First-principles data

## Au₂AgSn in P-6m2
DFT-PBE results
volume of the unit cell (4 atoms): 89.55 Å³

## Ca₂Al₅ in C2/m
DFT-r2SCAN results
volume of the unit cell (Z = 2): 303.0 Å³

## NaAuS in Cmcm
DFT-r2SCAN results
volume of the unit cell: 278.5 Å³
number of formula units Z: 4

## AgHg₂AlTe₄ in I-42m
PET-OMat-S (machine-learned potential) results
volume of the unit cell (Z = 2): 545.3 Å³
volume per atom: 34.08 Å³

## HfW2O8 in P2
r2SCANh results
volume of the unit cell (11 atoms): 140.4 Å³
volume per atom: 12.76 Å³

## In₂GaAs₃ in P-4m2
DFT-r2SCAN results
volume of the unit cell: 318.0 Å³
number of atoms in the cell: 12
volume per atom: 26.50 Å³

## Rb₂WSb₆O₁₈(IO₃)₂ in P-3m1
HSE06+D3 results
volume of the unit cell (Z = 1): 497.7 Å³

## ilmenite-type MnGeO3 in R-3
rigid-ion Morse (force field) results
volume of the unit cell (hexagonal axes, 30 atoms): 316.0 Å³

## Sn₃Ge₄C₃ in Cm
SevenNet-0 (machine-learned potential) results
remark: doubtful: it relaxed to a cell whose proportions differ from the given one's by over 8%
volume of the unit cell: 371.7 Å³
number of atoms in the cell: 20
volume per atom: 18.59 Å³

## ScCu4Sn in F-43m
DFT (LDA) results
volume of the unit cell: 332.3 Å³
number of atoms in the cell: 24

## ScAgCuZn in F-43m
rMS-RPBEl results
volume of the unit cell (Z = 4): 260.1 Å³

## Pr₂Dy₂Bi₂O₈BrCl in P4mm
DFT-r2SCAN results
volume of the unit cell: 284.3 Å³
number of formula units Z: 1
volume per atom: 17.77 Å³

## CaFe2Si4O12 in C2
r2SCAN+U results
volume of the unit cell: 431.3 Å³
number of atoms in the cell: 38

## HfPtSn in F-43m
DFT-r2SCAN results
volume of the unit cell: 255.4 Å³
number of formula units Z: 4

## MgAl₂Te₄ in I-4
PET-OMat-S (machine-learned potential) results
volume of the unit cell: 468.7 Å³
number of formula units Z: 2

## YZr₃O in Pm-3m
DFT-r2SCAN results
volume of the unit cell (5 atoms): 99.20 Å³
volume per atom: 19.84 Å³

## Ag2CuAsTe4 in I-4
DFT-HSE06 results
volume of the unit cell (16 atoms): 478.6 Å³

## CdLa₃O in Pm-3m
DFT-PBEsol results
volume of the unit cell: 125.5 Å³
number of atoms in the cell: 5

## ordered Hf₀.₅Ti₀.₅O₂ in I4₁md
DFT-HSE06 results
volume of the unit cell (24 atoms): 274.3 Å³

## AuNiS2 in R-3m
DFT (LDA) results
volume of the unit cell (hexagonal axes): 195.5 Å³
number of atoms in the cell: 12

## alpha-cristobalite SiO₂ in P4₁2₁2
DFT-PBEsol results
volume of the unit cell (12 atoms): 177.7 Å³

## HfNi2Si2 in I4/mmm
DFT-HSE06 results
volume of the unit cell: 132.7 Å³
number of formula units Z: 2

## ordered Ti₀.₅Zr₀.₅Si₂ in Amm2
DFT (LDA) results
volume of the unit cell: 178.2 Å³
number of atoms in the cell: 12

## wurtzite GaSb in P63mc
DFT-PBE results
volume of the unit cell (Z = 2): 120.1 Å³
volume per atom: 30.02 Å³

## CoRuAl in F-43m
DFT-r2SCAN results
volume of the unit cell: 186.8 Å³
number of atoms in the cell: 12

## Cr₃Ir in Pm-3n
DFT (LDA) results
volume of the unit cell: 94.61 Å³
number of atoms in the cell: 8

## La₂YScBi₄ in P2/m
r2SCAN+rVV10 results
volume of the unit cell (8 atoms): 260.6 Å³

## VNb₂N₃ in P-6m2
DFT (LDA) results
volume of the unit cell (Z = 1): 58.53 Å³
volume per atom: 9.756 Å³

## Hg₂GeO₄ in I4₁/a
r2SCAN+rVV10 results
volume of the unit cell (Z = 4): 407.1 Å³

## Ag₂In₂SSe₃ in C2
DFT-HSE06 results
volume of the unit cell: 437.6 Å³
number of formula units Z: 2

## Sr₃(SH)₄S in P-3m1
r2SCAN+rVV10 results
volume of the unit cell (12 atoms): 272.3 Å³
volume per atom: 22.69 Å³

## InMnVBr₆ in P312
DFT-PBEsol results
volume of the unit cell (Z = 1): 261.6 Å³